At the r²SCAN+rVV10 with HSE06 band edges level, Sn on As's site in As2SeS2 (space group P21/c) (site 4e at 0.29 0.67 0.98) shows a (0/+) level relative to the valence band maximum of 0.31 eV, a (0/+) level's depth below the conduction band minimum of 1.48 eV, a (-/0) level relative to the valence band maximum of 0.75 eV and a (-/0) level's depth below the conduction band minimum of 1.04 eV. At the HSE06 level, monoclinic cesium cerium yttrium selenide Cs3CeY2Se6 (space group C2/m) shows a calculated Eg of 2.71 eV. At the r2SCAN level, monoclinic Nb4Pd4Si3Ge (space group Pm) ([010] axis strained uniaxially by -1.2%) shows an average volume per atom of 15.2 Å³ per atom. At the r2SCAN level, tetragonal lanthanum iron iridium germanide LaFeIrGe2 (space group I-4m2) shows an Ir 5d electron count per atom (filled states) of 8.1, a centroid of the occupied Ir 5d PDOS (EF = 0) of -3.11 eV, a Ge 4s electron count per atom (filled states) of 1.4, a centroid of the occupied Ge 4s PDOS (EF = 0) of -9.42 eV, a Ge 4p electron count per atom (filled states) of 2.9 and a centroid of the occupied Ge 4p PDOS (EF = 0) of -3.59 eV. At the r2SCAN level, monoclinic copper cadmium gallium sulfide CuCdGaS3(010) (space group Cm) (terminated by CuCdGaS3 over CuCdGaS3) shows a surface energy of 0.45 J/m2. At the r2SCAN level, tetragonal Cs2MnF2Br4 (space group I4/mmm) shows a total magnetic moment per atom of 0.33 μB/atom. According to r²SCAN+rVV10, monoclinic yttrium iridium telluride Y6IrTe5 (space group C2/m) has an elastic modulus c44 of 40.5 GPa, an elastic modulus c55 of 38.2 GPa, an elastic modulus c66 of 32.6 GPa and an elastic modulus c25 of 9.8 GPa. According to HSE06, CaF2-type platinum dialuminide ([001] axis strained uniaxially by -3.6%) has a minimum optical phonon frequency ω_min at the Γ point (imaginary modes negative) of 238.8 cm⁻¹. At the r²SCAN+rVV10 level, triclinic C9H14F6N3P (space group P-1) shows an electron density-of-states effective mass of 2.5 m₀, an effective density of states in the conduction band at 300 K of 1e+20 cm^-3, a splitting between the lowest and second-lowest conduction bands of 0.15 eV, a hole effective mass of 27 m₀, a hole density-of-states effective mass of 12 m₀ and an effective density of states in the valence band at 300 K of 1e+21 cm^-3. According to PBEsol, Hf2Zr2Nb3N7 (space group C2/m) has an average volume per atom of 11.1 Å³ per atom. At the r²SCAN+rVV10 level, tetragonal intermetallic MgIn3Bi2 (space group I4_1/amd) shows a real part of the relative permittivity at 633 nm of -15 and an absorptive part ε2 of the complex permittivity for 633 nm light of 30. At the r2SCAN level, tetragonal intermetallic Ag2ZrSn (space group P4/mmm) shows a DOS at the Fermi level (SOC included) of 0.38 per eV per atom.